First-principles data

[PBEsol] Y2AsSe (Pmmn), in the unit cell of La2AsSe: mean distance to the closest neighbouring atom = 2.954 angstrom, ⟨dNN⟩ (Y site, 6-fold coordination) = 3.037 angstrom
[r2SCAN] calcite-type aluminum orthoborate: mean static relative permittivity εs = 8.1, average polar phonon energy = 108 meV, mean phonon frequency = 76 meV
[PBEsol] ordered PbSi0.5Ge1.5 (Cm): lowest optical-branch frequency at the BZ center (negative for an imaginary mode) = 36.80 cm^-1
[AMSET (on r2SCAN's bands)] HfSnO4 (Pmmm): electron mobility (μe) in the PD = 149.4 cm²/(V s), mobility μp of holes in the photodiode material = 12.4 cm²/(V s)
[r2SCAN+rVV10 with HSE06 band edges] spinel Y2ZnSe4, selenium vacancy (V_{Se}), optimal growth conditions for forming the defect (remark: further charges may be stable): formation energy with the Fermi level at midgap = 0.60 eV
[Meep, on r2SCAN+U with the gap of HSE06] V4O7F5 (P1): WGP extinction ratio at λ = 365 nm = 4.5 dB, WGP transmittance T at λ = 365 nm = 83 %
[r2SCAN] Zr2V3Fe (R-3m) (remark: metallic, and in good metals electrons carry most of the heat): ratio of bulk modulus to shear modulus = 2.44, vl = 5.19 km s⁻¹, S-wave velocity VS = 2.67 km s⁻¹, mean acoustic wave velocity = 2.99 km s⁻¹, θ_Debye = 352 K, minimum lattice thermal conductivity = 0.92 W/m-K
[HSE06] CN3SO2F3 (P21/c): calculated minimum direct band gap = 6.30 eV, calculated E_gap with SO coupling = 6.22 eV
[N12] ZrTiNbSb (I4/mmm): volume per atom = 19 A^3/atom
[r2SCAN] Pd3Cu (I4/mmm): reflectivity at 450 nm = 63 %, reflectivity at 550 nm = 65 %, reflectivity at 633 nm = 69 %, reflectivity at 650 nm = 69 %
[r2SCAN shifted to the HSE06 gap] FrLiCm2O4 (Cmcm): refractive index in the long-wavelength limit = 2.04, high-frequency dielectric constant ε∞ = 4.15, 589 nm refractive index = 2.09, double refraction at long wavelengths = 0.048, optical birefringence at 589 nm = 0.055, constringence = 29
[r2SCAN+rVV10] orthorhombic SrHfO3(010) deposited on tetragonal BaTiO3(100): work of separation (WoS) = 3.10 J m⁻², shortest film–substrate distance = 1.92 angstrom, interface dipole = -2.83 eV